First-principles data

trigonal MgSi2 [P-3m1, trigonal] by WC → unit cell volume 58.15 Å³, number of formula units Z 1
Cs4IrS4 [C2/m] by DFT (PBEsol) (remark: not the ground state) → unit cell volume 616.2 Å³, number of atoms in the cell 18, volume per atom 34.23 Å³
cubic ordered Mg0.75Cd0.25S [P-43m, cubic] by r2SCAN+rVV10 → unit cell volume 184.8 Å³, number of atoms in the cell 8
tetragonal MoZn4Cd2 [I4/mmm, tetragonal] by r2SCAN meta-GGA → unit cell volume 248.5 Å³, number of formula units Z 2, volume per atom 17.75 Å³